Simulation summary

DFT-r2SCAN run on KRbLaBiSe4 (space group P2/m) finished: unit cell volume (Z = 1) = 260.4 Å³
DFT-r2SCAN run on FeReSi (space group Cmcm) finished: unit cell volume (Z = 8) = 283.7 Å³
r2SCAN+D3(BJ) run on Bi4Se7S (space group Cm) finished: unit cell volume = 657.8 Å³, number of formula units Z = 2
r2SCAN+rVV10 run on AuRb5Cl4 (space group I4/mmm) finished: unit cell volume = 721.2 Å³, number of atoms in the cell = 20